[r2SCAN] Ta3Si (space group P42/n), dilute Te solute: enthalpy of solution of Te substituting for Si = 0.52 eV, ΔH_sol(Te on Si site) at saturation = 1.38 eV, volume change per Te atom substituting for Si = 8.9 Å3